Simulation summary

Within GGA-PBEsol, tetragonal CaZn2Sn2 in I4/mmm is found to have a cell volume V (Z = 2) of 232.1 Å³.
rhombohedral CuPt3Co4O8 in R-3m was studied in r2SCAN meta-GGA, where its cell volume V (hexagonal axes) equals 486.9 Å³, its number of atoms in the cell equals 48 and its volume per atom equals 10.14 Å³.
hexagonal aluminium phosphite in P63/m was studied in r2SCAN meta-GGA, where its cell volume V equals 381.8 Å³ and its number of atoms in the cell equals 34.
hexagonal BaPtTe in P63/mmc was studied in r2SCAN meta-GGA, where its cell volume V (6 atoms) equals 175.2 Å³ and its volume per atom equals 29.20 Å³.
tetragonal ScRu2Ge2 in I4/mmm was studied in r2SCAN meta-GGA, where its cell volume V equals 168.3 Å³ and its number of formula units Z equals 2.
Within GGA-PBE, rock-salt indium(II) selenide in Fm-3m is found to have a cell volume V of 206.3 Å³ and a number of formula units Z of 4.
PbZrO3 in R-3c was studied in HSE06 hybrid DFT, where its cell volume V (hexagonal axes) equals 422.4 Å³ and its number of formula units Z equals 6.
LiSi2As3 in Imm2 was studied in rMS-RPBEl, where its cell volume V equals 264.6 Å³, its number of atoms in the cell equals 12 and its volume per atom equals 22.05 Å³.
orthorhombic Li2MgCl4 in Imma was studied in HSE06 hybrid DFT, where its cell volume V equals 568.7 Å³ and its number of atoms in the cell equals 28.
Within GGA-PBE, L12 Ni3Pd in Pm-3m is found to have a cell volume V (4 atoms) of 49.02 Å³.
tetragonal ScZrZn in P4/nmm was studied in SevenNet-l3i5 (machine-learned potential), where its cell volume V equals 124.4 Å³, its number of atoms in the cell equals 6 and its volume per atom equals 20.73 Å³.
orthorhombic PdPb2Zn in Pmm2 was studied in GGA-PBEsol, where its cell volume V (Z = 1) equals 90.17 Å³ and its volume per atom equals 22.54 Å³.
Within CHGNet 0.3.0 (machine-learned potential), cubic Ga4SbN3 in P-43m is found to have a cell volume V (8 atoms) of 127.3 Å³.
khatyrkite (copper dialuminide) was studied in r2SCAN meta-GGA, where its cell volume V (Z = 4) equals 172.3 Å³.
hexagonal SrCd3Al2 in P6/mmm was studied in SevenNet-0 (machine-learned potential), where its cell volume V (Z = 1) equals 145.3 Å³ and its volume per atom equals 24.21 Å³.
Within r2SCAN meta-GGA, tetragonal Ti2VIr2CoAl2 in I-4 is found to have a cell volume V of 446.9 Å³ and a number of atoms in the cell of 32.
PdSiSb in P21/c was studied in r2SCAN meta-GGA, where its cell volume V equals 235.1 Å³ and its number of atoms in the cell equals 12.
trigonal Al4TeSe2S in P3m1 was studied in PBE+D3(BJ), where its cell volume V equals 201.0 Å³, its number of formula units Z equals 1 and its volume per atom equals 25.13 Å³.
Within SevenNet-0 (machine-learned potential), cubic elemental iron in Fm-3m is found to have a cell volume V of 42.66 Å³, a number of atoms in the cell of 4 and a volume per atom of 10.67 Å³.
cubic Ag7Tl in Fm-3m was studied in r2SCAN meta-GGA, where its cell volume V (Z = 4) equals 582.0 Å³ and its volume per atom equals 18.19 Å³.
Pb5SSe4 in C2/m was studied in HSE06 hybrid DFT, where its cell volume V equals 576.1 Å³ and its number of formula units Z equals 2.
rhombohedral germanium(II) selenide was studied in r2SCAN meta-GGA, where its cell volume V (hexagonal axes) equals 140.7 Å³ and its number of formula units Z equals 3.
monoclinic LiCdAlTe3 in Cm was studied in WC, where its cell volume V equals 372.0 Å³ and its number of atoms in the cell equals 12.
Within r2SCAN+U+rVV10, monoclinic chromic chloride is found to have a cell volume V (16 atoms) of 356.8 Å³.
trigonal Ba5Au4Te3 in P-3m1 was studied in r2SCAN+rVV10, where its cell volume V (Z = 1) equals 422.4 Å³.
Within rev-vdW-DF2, trigonal GeBrI in P3m1 is found to have a cell volume V of 97.17 Å³ and a number of atoms in the cell of 3.
Within GGA-PBEsol, tetragonal HfMoSe5 in I4mm is found to have a cell volume V of 552.6 Å³ and a number of atoms in the cell of 14.
Within r2SCAN meta-GGA, Pu6Tl2C in Fm-3m is found to have a cell volume V of 909.7 Å³, a number of formula units Z of 4 and a volume per atom of 25.27 Å³.
Pt6HfGe4 in P-6m2 was studied in GGA-PBEsol, where its cell volume V (11 atoms) equals 177.6 Å³.
Within r2SCAN meta-GGA, trigonal NaZr6C2 in P-3m1 is found to have a cell volume V of 369.2 Å³ and a number of formula units Z of 2.
Within r2SCAN+rVV10, Ag2BeBr4 in I-42m is found to have a cell volume V of 391.2 Å³, a number of formula units Z of 2 and a volume per atom of 27.94 Å³.
Within SevenNet-l3i5 (machine-learned potential), Sr2Hg2As3 in C2/m is found to have a cell volume V of 766.5 Å³ and a number of formula units Z of 4.